At the DFT (PBEsol) level, Fe3Co10Pt [P3m1, No. 156] shows a cell volume V (Z = 1) of 154.4 Å³.
At the DFT-LDA level, C15 YPt2 shows a cell volume V (Z = 8) of 427.1 Å³.